According to PBE+D3(BJ), SSb$_{2}$SeTe in R3m, no. 160 has a unit cell volume (hexagonal axes) of 402.3 Å³, a number of atoms in the cell of 15 and a volume per atom of 26.82 Å³.
According to PET-OMat-S (machine-learned potential), cubic titanium trifluoride has a unit cell volume of 61.73 Å³ and a number of atoms in the cell of 4.
According to PET-OMat-S (machine-learned potential), ZnGeN2 in R3m has a unit cell volume (hexagonal axes) of 143.4 Å³ and a number of formula units Z of 3.
According to r2SCAN, FeMn$_{3}$Ni$_{4}$ in I4/mmm, no. 139 has a unit cell volume (Z = 2) of 194.7 Å³ and a volume per atom of 12.17 Å³.
According to r2SCAN, Ca$_{3}$Cu$_{4}$Sb$_{4}$ in P$\bar{3}$m1, no. 164 has a unit cell volume (11 atoms) of 256.0 Å³.
According to r2SCAN, cobalt monoboride (CoB) in P6$_{3}$/mmc, no. 194 has a unit cell volume (4 atoms) of 32.05 Å³.
At the PBE level, Al$_{3}$Li in I4/mmm, no. 139 shows a unit cell volume of 131.1 Å³ and a number of formula units Z of 2.
At the r2SCAN level, AuReTh$_{4}$ in I422, no. 97 shows a unit cell volume (12 atoms) of 323.2 Å³ and a volume per atom of 26.93 Å³.